DFT results

monoclinic Sb2OS2 (antimony oxysulfide) (C2/m, No. 12) / HSE06+D3 / cell volume V (Z = 4): 437.4 Å³
tetragonal Y2NiPtC (P4/mmm, No. 123) / r2SCAN meta-GGA / cell volume V (Z = 1): 88.30 Å³
rhombohedral Ni3Fe (R-3m, No. 166) / EAM (force field) / cell volume V (hexagonal axes): 132.6 Å³ / number of formula units Z: 3
Pt2IrSe4 (R-3m) / optB86b-vdW / cell volume V (hexagonal axes, Z = 3): 416.2 Å³
RuCoPt2Al6 (P3m1) / r2SCAN meta-GGA / cell volume V: 151.5 Å³ / number of atoms in the cell: 10
Ti2Ga (Cmcm) / r2SCAN meta-GGA / cell volume V (Z = 4): 193.4 Å³ / volume per atom: 16.11 Å³
Li2AgBr3 (C2/m) / DFT (PBE) / cell volume V (24 atoms): 541.5 Å³
hexagonal Ga7C (P63/mmc, No. 194) / r2SCAN meta-GGA / cell volume V (Z = 2): 278.4 Å³
tetragonal Y9AcN10 (P4/nmm, No. 129) / r2SCAN meta-GGA / cell volume V (Z = 2): 614.4 Å³
orthorhombic In3PTe2Se (Pmn21, No. 31) / r2SCAN+rVV10 / cell volume V (Z = 2): 436.0 Å³
BaCa (Fd-3m) / r2SCAN meta-GGA / cell volume V: 832.5 Å³ / number of atoms in the cell: 16
trigonal Li2VS2 (P-3m1, No. 164) / r2SCAN meta-GGA / cell volume V: 76.80 Å³ / number of formula units Z: 1
rhombohedral K3CeNp3S8 (R-3m, No. 166) / r2SCAN+rVV10 / cell volume V (hexagonal axes, Z = 3): 1280 Å³ / volume per atom: 28.44 Å³
orthorhombic TaNiP (Pnma, No. 62) / r2SCAN meta-GGA / cell volume V (12 atoms): 152.9 Å³
cubic Ge(SeO3)2 (Pa-3, No. 205) / r2SCAN+D4 / cell volume V (Z = 4): 468.0 Å³
Li4TeO5 (I4/m) / r2SCAN meta-GGA / cell volume V: 183.4 Å³ / number of formula units Z: 2
CoSb2 (Pnnm) / vdW-DF-C09 / cell volume V: 120.0 Å³ / number of formula units Z: 2
orthorhombic AgNO2 (silver nitrite) (Imm2, No. 44) / r2SCAN+rVV10 / cell volume V: 102.4 Å³ / number of atoms in the cell: 8
trigonal V2W (P-3m1, No. 164) / TM / cell volume V: 42.54 Å³ / number of formula units Z: 1 / volume per atom: 14.18 Å³
GeSnO4 (Cmmm) / DFT-LDA / cell volume V: 125.6 Å³ / number of formula units Z: 2
trigonal CsScCdI6 (P312, No. 149) / PET-MAD-S 1.6 (machine-learned potential) / cell volume V: 432.9 Å³ / number of formula units Z: 1
orthorhombic AgCuAl2 (Pmm2, No. 25) / MACE-MPA-0 (machine-learned potential) / cell volume V: 60.37 Å³ / number of atoms in the cell: 4 / volume per atom: 15.09 Å³
monoclinic KBi2NbSe6 (C2/m, No. 12) / DFT (PBEsol) / cell volume V (Z = 4): 1162 Å³
K3SeO4F (I4/mcm) / r2SCAN meta-GGA / cell volume V (Z = 4): 606.1 Å³
trigonal Cd4Zn2S3Se3 (P3m1, No. 156) / DFT (PBEsol) / cell volume V: 294.4 Å³ / number of formula units Z: 1
SrCa4CdSe6 (C2/m) / PET-OMAD-S (machine-learned potential) / cell volume V (24 atoms): 612.7 Å³ / volume per atom: 25.53 Å³
tetragonal AgTlSiSe4 (I-4, No. 82) / MS1 / cell volume V: 377.3 Å³ / number of atoms in the cell: 14
SrInGe (P4/nmm) / r2SCAN meta-GGA / cell volume V: 170.8 Å³ / number of atoms in the cell: 6
Nb2CuAl3 (R-3m) / DFT (PBEsol) / cell volume V (hexagonal axes, Z = 3): 267.9 Å³
orthorhombic SrMg2Ti2O7 (Imm2, No. 44) / MACE-MPA-0 (machine-learned potential) / cell volume V (24 atoms): 278.0 Å³
triclinic ordered Cu2ZnSiSe2.5S1.5 (P1, No. 1) / r2SCAN meta-GGA / cell volume V: 318.0 Å³ / number of atoms in the cell: 16
tetragonal TaNi2Si2 (I4/mmm, No. 139) / HISS / cell volume V (Z = 2): 124.2 Å³ / volume per atom: 12.42 Å³